Ba₃Si₄P₆ in P2₁/m
functional: r²SCAN+SOC
remark: The undoped crystal's own electrons and holes change the coefficient by 10 μV/K or more up to 10¹⁹ per cm³ at 900 K, and the second set's often at heavier doping and lower temperature too. Those values hang on the gap, and on giving electrons and holes the same relaxation time. r2SCAN usually makes a gap too narrow. HSE06 gives these bands a gap of 1.08 eV
intrinsic thermopower at 600 K with a scattering rate proportional to the density of states: -136 uV/K
intrinsic thermopower at 900 K with a scattering rate proportional to the density of states: -204 uV/K

Rh₂ZnIn in P4/mmm
functional: r2SCAN meta-GGA
TCR at room temperature: 0.36 % per K
ρ(77 K): 0.64 μΩ cm
ρ_wire (8 nm, 300 K, best of three axes): 21 μΩ cm
electronic mean free path λ at room temperature weighted by contribution to the current: 38 nm
Drude scattering time τ at room temperature: 43 fs
electronic contribution to the thermal conductivity at room temperature (Wiedemann–Franz law): 190 W/m·K